BBr3 (P6_3/m), at 3 gigapascals by vdW-DF-cx => lowest Γ-point phonon frequency excluding acoustic modes (imaginary reported as negative) 56.21 cm^-1
titanium zinc antimonide TiZn5Sb (P4/mmm) by DFT (PBEsol) => lowest Γ-point phonon frequency excluding acoustic modes (imaginary reported as negative) 78.87 cm^-1, ab-plane electron-phonon resistivity at room temperature 23.37 μΩ·cm, phonon contribution to the c-axis resistivity at room temperature 30.19 μΩ·cm, electron-phonon coupling parameter 0.429, electronic mean free path ℓ at room temperature 5.536 nm